Computed values

PBE+U run on cubic BaFe3Mn4O12 (space group Im-3, No. 204) finished: unit-cell volume (Z = 2) = 435.6 Å³, volume per atom = 10.89 Å³
HSE06 run on KBaPbTaO6 (space group F-43m) finished: unit-cell volume (Z = 4) = 564.4 Å³
r2SCAN+D3(BJ) run on Nb2S (space group P4/nmm) finished: unit-cell volume (Z = 2) = 101.3 Å³
SG4 run on orthorhombic SrIn4AgPd2 (space group Immm, No. 71) finished: unit-cell volume (16 atoms) = 348.6 Å³
rev-vdW-DF2 run on orthorhombic TaW2 (space group Fmmm, No. 69) finished: unit-cell volume = 197.4 Å³, number of formula units Z = 4
LDA run on trigonal Y2ZrRh3 (space group P-3m1, No. 164) finished: unit-cell volume = 109.2 Å³, number of formula units Z = 1
r2SCAN run on orthorhombic SrPtAuAl5 (space group Imm2, No. 44) finished: unit-cell volume (16 atoms) = 307.8 Å³
r2SCAN+rVV10 run on monoclinic Hf3Ni2Si3Ge (space group Cm, No. 8) finished: unit-cell volume (Z = 2) = 270.3 Å³
HSE06 run on trigonal HfW2SiC4 (space group P3m1, No. 156) finished: unit-cell volume = 103.3 Å³, number of atoms in the cell = 8
SevenNet-l3i5 (machine-learned potential) run on tetragonal Hf5MnSb2 (space group I4/mcm, No. 140) finished: unit-cell volume = 668.7 Å³, number of atoms in the cell = 32, volume per atom = 20.90 Å³
MACE-MPA-0 (machine-learned potential) run on rhombohedral ordered MgSe0.6Te0.4 (space group R3m, No. 160) finished: unit-cell volume (hexagonal axes) = 896.3 Å³, number of atoms in the cell = 30
PET-OMat-S (machine-learned potential) run on AgIn2AsSe2 (space group I-4m2) finished: unit-cell volume = 350.9 Å³, number of formula units Z = 2
r2SCAN run on Ca2CrNbO6 (space group P21/c) finished: unit-cell volume (20 atoms) = 229.0 Å³
PBE+D3(BJ) run on monoclinic ZrSnSe4 (space group P2/m, No. 10) finished: unit-cell volume = 151.0 Å³, number of formula units Z = 1, volume per atom = 25.16 Å³
rev-vdW-DF2 run on monoclinic Mo4SSe7 (space group Cm, No. 8) finished: unit-cell volume = 483.9 Å³, number of formula units Z = 2
Stillinger-Weber (force field) run on monoclinic Hg3Se2S (space group Cm, No. 8) finished: unit-cell volume = 324.9 Å³, number of atoms in the cell = 12
GFN1-xTB (tight binding) run on orthorhombic InB5P6 (space group Amm2, No. 38) finished: unit-cell volume = 421.9 Å³, number of atoms in the cell = 24
r2SCAN+SOC run on Zr2PdSi2 (space group Immm) finished: unit-cell volume = 169.8 Å³, number of atoms in the cell = 10, volume per atom = 16.98 Å³
HSE06 run on cubic ScHf3N4 (space group Pm-3m, No. 221) finished: unit-cell volume (8 atoms) = 91.60 Å³, volume per atom = 11.45 Å³
PET-OMAD-S (machine-learned potential) run on HgInPSe (space group R3m) finished: unit-cell volume (hexagonal axes) = 322.3 Å³, number of atoms in the cell = 12
rigid-ion Morse (force field) run on orthorhombic Ca3MgO4 (space group Cmmm, No. 65) finished: unit-cell volume (16 atoms) = 202.8 Å³
MACE-MPA-0 (machine-learned potential) run on Co9S8 (space group Fm-3m) finished: unit-cell volume (68 atoms) = 942.8 Å³
r2SCAN run on monoclinic CsLiSeO3·2H2O (space group Cm, No. 8) finished: unit-cell volume (Z = 2) = 319.2 Å³
PBEsol run on tetragonal TiPd8 (space group I4/mmm, No. 139) finished: unit-cell volume = 260.5 Å³, number of formula units Z = 2